DFT results

Compound & Symmetry & Functional & Cell volume V (4 atoms) [Å³] \\
\hline
Cd$_{2}$STe & P3m1 & PET-OMat-S (machine-learned potential) & 124.2 \\